{"formula": "Cu₇Ni₄Rh", "sg": "P1̄, triclinic", "xc": "r2SCAN", "resistivity times mean free path along worst axis [×10⁻¹⁶ Ω m²]": 25.4}
{"formula": "Fe₄Zn", "sg": "I4/m, tetragonal", "xc": "r2SCAN", "resistivity times mean free path along worst axis [×10⁻¹⁶ Ω m²]": 10.3, "spin polarisation of current [%]": 75}
{"formula": "La2AsSe", "sg": "I41/amd", "xc": "r2SCAN+rVV10", "resistivity times mean free path along worst axis [×10⁻¹⁶ Ω m²]": 22.2}
{"formula": "Cd₄LiRh₃", "sg": "I4/mmm, tetragonal", "xc": "r2SCAN", "resistivity times mean free path along worst axis [×10⁻¹⁶ Ω m²]": 17.3}
{"formula": "CuMgSn₂Sr", "sg": "I4̄m2, tetragonal", "xc": "r2SCAN", "resistivity times mean free path along worst axis [×10⁻¹⁶ Ω m²]": 34.9}
{"formula": "C₂Ti₃", "sg": "C2/m, monoclinic", "xc": "r2SCAN", "resistivity times mean free path along worst axis [×10⁻¹⁶ Ω m²]": 22.9}
{"formula": "Ca2CuAg", "sg": "Amm2", "xc": "r2SCAN", "resistivity times mean free path along worst axis [×10⁻¹⁶ Ω m²]": 18.1}
{"formula": "Co₉ScZr₂", "sg": "R3̄m, rhombohedral", "xc": "r2SCAN", "resistivity times mean free path along worst axis [×10⁻¹⁶ Ω m²]": 18.5, "spin polarisation of current [%]": 57}
{"formula": "Mo₆Ta", "sg": "C2/m, monoclinic", "xc": "r2SCAN", "resistivity times mean free path along worst axis [×10⁻¹⁶ Ω m²]": 8.43}
{"formula": "AuGe₁₃PSi₁₇", "sg": "P1, triclinic", "xc": "r2SCAN", "resistivity times mean free path along worst axis [×10⁻¹⁶ Ω m²]": 414}
{"formula": "Co₅Ir₃", "sg": "C2/c, monoclinic", "xc": "r2SCAN", "resistivity times mean free path along worst axis [×10⁻¹⁶ Ω m²]": 14.6, "spin polarisation of current [%]": -41}
{"formula": "B11 AgZr", "xc": "r2SCAN", "resistivity times mean free path along worst axis [×10⁻¹⁶ Ω m²]": 16.3}
{"formula": "CaPt₉Sr₂", "sg": "R3̄m, rhombohedral", "xc": "r2SCAN", "resistivity times mean free path along worst axis [×10⁻¹⁶ Ω m²]": 35.1}
{"formula": "Ba₂CuPt₃Sn₄", "sg": "P4̄m2, tetragonal", "xc": "r2SCAN", "resistivity times mean free path along worst axis [×10⁻¹⁶ Ω m²]": 32.8}
{"formula": "CuTa", "sg": "Pmmn, orthorhombic", "xc": "r2SCAN", "resistivity times mean free path along worst axis [×10⁻¹⁶ Ω m²]": 23.2}
{"formula": "As₃Rh₄Sn", "sg": "Imm2, orthorhombic", "xc": "r2SCAN", "resistivity times mean free path along worst axis [×10⁻¹⁶ Ω m²]": 27.8}
{"formula": "Au₃NbPd₁₂", "sg": "P4/mmm, tetragonal", "xc": "r2SCAN", "resistivity times mean free path along worst axis [×10⁻¹⁶ Ω m²]": 19.9, "spin polarisation of current [%]": 2}
{"formula": "AuZn₄Zr", "sg": "P6/mmm, hexagonal", "xc": "r2SCAN", "resistivity times mean free path along worst axis [×10⁻¹⁶ Ω m²]": 14.7}
{"formula": "C₂Hf₃Sb₂Ti", "sg": "P3m1, trigonal", "xc": "r2SCAN", "resistivity times mean free path along worst axis [×10⁻¹⁶ Ω m²]": 22.0}
{"formula": "Al₃GaSr₃", "sg": "C2/m, monoclinic", "xc": "r2SCAN", "resistivity times mean free path along worst axis [×10⁻¹⁶ Ω m²]": 97.6}
{"formula": "Ga₃Sr₃Zn₈", "sg": "C2/m, monoclinic", "xc": "r2SCAN", "resistivity times mean free path along worst axis [×10⁻¹⁶ Ω m²]": 27.2}
{"formula": "Au₄Mg₂YZn", "sg": "R3̄m, rhombohedral", "xc": "r2SCAN", "resistivity times mean free path along worst axis [×10⁻¹⁶ Ω m²]": 13.2}
{"formula": "Ag3Ga4", "sg": "P-1", "xc": "r2SCAN", "resistivity times mean free path along worst axis [×10⁻¹⁶ Ω m²]": 14.7}
{"formula": "InSc₈Zn₂", "sg": "C2/m, monoclinic", "xc": "r2SCAN", "resistivity times mean free path along worst axis [×10⁻¹⁶ Ω m²]": 47.8, "spin polarisation of current [%]": -2}
{"formula": "Al₃Cu₂Hf₂", "sg": "Cmcm, orthorhombic", "xc": "r2SCAN", "resistivity times mean free path along worst axis [×10⁻¹⁶ Ω m²]": 27.9}
{"formula": "La₅SbSi₂", "sg": "I4/mcm, tetragonal", "xc": "r2SCAN", "resistivity times mean free path along worst axis [×10⁻¹⁶ Ω m²]": 37.8, "spin polarisation of current [%]": 28}
{"formula": "AgAlGa₃", "sg": "Pmma, orthorhombic", "xc": "r2SCAN", "resistivity times mean free path along worst axis [×10⁻¹⁶ Ω m²]": 16.3}
{"formula": "IrLa₃Ni", "sg": "C2/m, monoclinic", "xc": "r2SCAN", "resistivity times mean free path along worst axis [×10⁻¹⁶ Ω m²]": 29.6}
{"formula": "Au₂Cd₃Cs₂", "sg": "C2/m, monoclinic", "xc": "r2SCAN", "resistivity times mean free path along worst axis [×10⁻¹⁶ Ω m²]": 86.3}
{"formula": "Ba₅LaS₆", "sg": "C2/m, monoclinic", "xc": "r2SCAN+rVV10", "resistivity times mean free path along worst axis [×10⁻¹⁶ Ω m²]": 54.3}
{"formula": "AuBaBi", "sg": "I4₁md, tetragonal", "xc": "r2SCAN+rVV10", "resistivity times mean free path along worst axis [×10⁻¹⁶ Ω m²]": 169}
{"formula": "Cu₄GaSi₃Sr₂", "sg": "P4̄m2, tetragonal", "xc": "r2SCAN", "resistivity times mean free path along worst axis [×10⁻¹⁶ Ω m²]": 16.6}